First-principles data

Calculations on the (10-13) surface of ScAuSi (space group P-6m2) with PBE yield a surface energy of 1.3 J/m².
With r2SCAN, we obtain for a (100)-oriented surface of ZrMo<sub>3</sub> intermetallic (space group Pm-3n, #223) a surface energy of 2.1 J/m².
With PBE, we obtain for a (111)-oriented surface of CePa<sub>3</sub> intermetallic (space group Pm-3m, #221) a surface energy of 1.4 J/m².
With RPBE+D3, we obtain for a (0001)-oriented surface of t-Te (8.0 Å thin film) (remark: doubtful: it includes the strain energy of another functional's geometry) a surface energy of 0.7 J/m².
Calculations on the (301) surface of K2OsO2Cl4 (space group I4/mmm) with r2SCAN+rVV10 yield a surface energy of 0.2 J/m².
Calculations on the (100) surface of rutile TiO2 (space group P42/mnm) (4.6 Å film) with LDA yield a surface energy of 1.1 J/m². Measurements on TiO2 (rutile, P42/mnm) find a mean surface energy of 2.2 J/m² (anhydrous surface).
With r2SCAN+rVV10, we obtain for the (01-11) surface of BaAlGeH (space group P3m1) (remark: may be polar) a surface energy of 1.0 J/m².
Calculations on a (10-11)-oriented surface of scandium oxide Sc<sub>2</sub>O<sub>3</sub> (space group R-3c, #167) (8.9 Å thin film) with WC (remark: doubtful: it includes the strain energy of another functional's geometry) yield a surface energy of 1.9 J/m².
With PBE, we obtain for the (100) surface of In2GaP3 (space group I-4m2) (6.1 Å film) (remark: doubtful: it includes the strain energy of another functional's geometry) a surface energy of 0.7 J/m².
With PBEsol, we obtain for the (001) surface of Li9Nb3Cd2 (space group P4/mmm) a surface energy of 0.5 J/m².
With r2SCAN+rVV10, we obtain for the (103) surface of Th2SbN2 (space group I4/mmm) a surface energy of 1.0 J/m².
With PBE, we obtain for a (110)-oriented surface of AuCu I (4.0 Å thin film) (remark: doubtful: it includes the strain energy of another functional's geometry) a surface energy of 1.3 J/m².
With EAM (force field), we obtain for the (100) surface of TiW (space group Cmmm) (7.8 Å film) a surface energy of 2.3 J/m².
With r2SCAN, we obtain for the (10-11) surface of RaPdZn (space group P-6m2) a surface energy of 0.5 J/m².
With r2SCAN+rVV10, we obtain for the (111) surface of LiY2Os (space group Fm-3m) a surface energy of 1.3 J/m².
Calculations on the (001) surface of ThRuTe (space group P4/nmm) with r2SCAN+rVV10 yield a surface energy of 0.2 J/m².